Computed values

DFT (r2SCAN) predicts that intermetallic Zr2Co3Ni4 (#69) has a ħω_p of 3.38 eV, a Fermi velocity vF (rms) of 3.09 ×10⁵ m/s, a ρλ of 14.2 ×10⁻¹⁶ Ω m², a plasma frequency along the direction where it is lowest of 3.05 eV, a plasma frequency along the direction where it is highest of 3.55 eV and a ρ × λ (best axis) of 12.7 ×10⁻¹⁶ Ω m².

r2SCAN+rVV10 gives a randomly substituted solid solution of GeTe0.062Se0.938 (#62) an average volume per atom of 24 Å³/atom.

r2SCAN with HSE06 band edges gives a vacancy on the O sublattice (V_O) in TiO2-II (Δμ at the growth limit of lowest defect ΔHf) (remark: further charges may be stable) a formation energy (charge +2, Fermi level at VBM) of -5.20 eV and a formation energy (charge +1, Fermi level at VBM) of -1.50 eV.

r2SCAN and r2SCAN+rVV10 gives CuHgSI (Pna21) an ion-clamped dielectric constant of 7.51, a lattice contribution to the static dielectric constant of 5.81, an index of refraction of 2.74, an optical birefringence of 0.296, a normal-incidence reflectance below the band gap of 0.217 and an electronic dipole polarizability of 16.9 Å³ per formula unit.

DFT (r2SCAN) predicts that intermetallic Nb3Mo3Al2 (#155) has a shear modulus of 91 GPa and an elastic modulus (E) of 238 GPa.

DFT (r2SCAN) predicts that a neutral vacancy on the La sublattice (V_La) in intermetallic La3Co (#62) (Wyckoff position 8d at (0.15, 0.07, 0.67), in the La-rich limit) has a formation energy before geometry optimization of 2.23 eV and a change in net magnetisation of -1.3 μB.

DFT (PBEsol) gives intermetallic Co2Pt5Ni3 (#12) ((001) in-plane biaxial strain of -0.8%) an average volume per atom of 13 Å³/atom.

DFT (r2SCAN) gives YbZnPb (P63mc) an interband ε2 at 3 eV of 16 and an interband ε2 at 5 eV of 5.8.

WC predicts that CsNaHgTe2 (I-4m2) has a directional harmonic mean hole mass ⟨1/mh*⟩⁻¹ of 0.134 m0, a polycrystalline shear modulus in the Voigt-Reuss-Hill approximation of 10.38 GPa, a polycrystalline Young's modulus (Hill) of 26.26 GPa, a C11 of 38.39 GPa and a C12 of 10.56 GPa.

r2SCAN+rVV10 predicts that BiI3/phosphorene bilayer has a binding energy Eb of 12.8 meV Å⁻², an interlayer distance of 3.62 Å and an interface dipole energy of -0.0525 eV.

DFT (r2SCAN) predicts that ordered GaAs0.5P0.5 (#8) has an average volume per atom of 21 Å³/atom.

r2SCAN+rVV10 predicts that C32H24N2O8Rh2 (#12) has a b-axis hole mass mh,b of 0.85 m0.

r2SCAN+rVV10 gives B1 C1 Pr2 (#12) a N(EF) of 0.60 per eV per atom.

PET-MAD-S 1.6 (machine-learned potential) predicts that intermetallic Ti2PtPdGa2 (#187) has a compression modulus of 149 GPa.

DFT (r2SCAN) gives Hg3 Se1 Sn1 Te3 (#123) a lowest q = 0 optical phonon frequency ν_opt (minus sign if imaginary) of -25.67 cm^-1.

DFT (r2SCAN) predicts that Al1 B1 Mg1 O4 (#74) has a mass per unit volume of 3.80 g/cm3, an energy above the lowest-energy combination of other phases of 319 meV/atom and a cohesive energy of 5.97 eV per atom. Experiment gives Al1 B1 Mg1 O4 (sinhalite, Pnma) a density of 3.42 g/cm³ (specific gravity of mineral).

r2SCAN+rVV10 predicts that the rubidium yttrium neptunium telluride Rb3Y3NpTe8 (#166) has a depth of the opposite-spin VBM below the overall VBM of 0.06 eV and an onset of opposite-spin states above the bottom of the conduction band of 1.11 eV.

DFT (r2SCAN) gives the (001) surface plane of barium iridium oxide Ba7Ir6O19 (#12) (terminated by Ba over O, from the bulk band edges) a CBM depth below vacuum of 2.5 eV.

r2SCAN with spin–orbit coupling gives negative charge carriers (e⁻) in Ag2 B1 In1 Se4 (#82) a Seebeck coefficient α for a doping density of 1e+18/cm³ at 300 K of -224 μV/K, a Seebeck coefficient α for a doping density of 1e+19/cm³ at 300 K of -78 μV/K and a Seebeck coefficient α for a doping density of 1e+20/cm³ at 300 K of -22 μV/K.

r2SCAN and r2SCAN+rVV10 gives Cl2 O2 W1 (#26) a refractive index for polarisation parallel to the a-axis of 1.785, a refractive index for light polarized along the b axis of 1.884 and a refractive index nc (E ∥ c) of 1.944.

DFT (PBEsol) predicts that a (0001) slab of intermetallic Mg3La (ca. 8 Å thick, outermost lanthanum exchanged for calcium) has an avg. NN distance rNN of 3.239 Å, a z_max − z_min of the atomic positions of 5.385 Å and a nearest-neighbor distance between a substituted site and the rest of the film of 3.369 Å.

hybrid DFT (HSE06) gives ordered Mg0.8Hg0.2S (#160) a calculated direct gap Eg^dir of 2.28 eV, a calculated E_gap with SO coupling of 2.27 eV, a mass per unit volume of 3.26 g/cm3 and an energy above the lowest-energy combination of other phases of 23 meV/atom.

DFT (r2SCAN) predicts that a random alloy of CaNi1.5Co0.5Ge2 (I4/mmm) has an avg. NN spacing (Ni–Ge) of 2.35 Å and an avg. NN spacing (Co–Ge) of 2.33 Å.

r2SCAN+rVV10 gives Au2 Ba1 S3 Se1 Sn1 (#1) an energy above the ground-state hull of 32 meV/atom, a cohesive energy of 4.00 eV per atom, a mass per unit volume of 6.42 g/cm3 and a formation energy per atom including spin-orbit coupling of -0.836 eV per atom.

DFT (r2SCAN) gives the lanthanum iridium platinum germanide LaIrPtGe2 (#129) a CIELAB lightness L* of 73, a CIELAB a* (+ red, − green) of -2, a CIELAB b* (+ yellow, − blue) of 0.00 and a chroma (C*ab) of 2.

r2SCAN+rVV10 predicts that Ba3Ta2S8 (P2/m) has an energy above the ground-state hull of 0.0 meV/atom, a cohesive energy of 5.52 eV per atom, a mass per unit volume of 5.25 g/cm3 and a formation energy per atom including spin-orbit coupling of -1.833 eV per atom.

DFT (r2SCAN) predicts that Al3 B4 Er1 O12 (#155) (T/K = 300) has a lattice contribution to the thermal conductivity of 9.6 W/mK, a lattice thermal conductivity κl in the absence of isotopic disorder of 9.7 W/mK, a κ_lat (grain size 100 nm) of 7.3 W/mK, a phononic thermal diffusivity of 3.5 mm²/s, an isochoric volumetric heat capacity of 2.71 MJ/(m³ K) and a heat-capacity-weighted mean anharmonic linewidth relative to frequency (%) of 1.1.

r2SCAN+rVV10 gives Pm-3m MgAg(100) on Pmc21 AlGaN2(010) [wurtzite (10-10)] a closest atomic contact across the interface of 2.29 Å and an interface dipole potential of -0.72 eV.

r2SCAN0 gives NaCl-type CeN a formation energy from the elements of -1.7 eV per atom. Experimentally, CeN (Fm-3m) has a formation enthalpy of -331 kJ/mol (298 K).

vdW-DF-cx gives intermetallic TiNiPtAl (#216) (under 8 GPa pressure) an average volume per atom of 13 Å³/atom.

DFT (r2SCAN) gives intermetallic Sc4Cu2Ga5 (#10) a ħω_p of 4.18 eV, a Fermi velocity vF (rms) of 4.32 ×10⁵ m/s, a ρλ of 13.0 ×10⁻¹⁶ Ω m², a plasma frequency along the direction where it is lowest of 3.39 eV, a plasma frequency along the direction where it is highest of 5.13 eV and a ρ × λ (best axis) of 9.27 ×10⁻¹⁶ Ω m².

DFT (PBEsol) gives the lanthanum vanadium boride La2V2B3 (#12) (in the La2V2C3 lattice) a DOS within ~0.2 eV of EF of 0.744 states/eV per atom.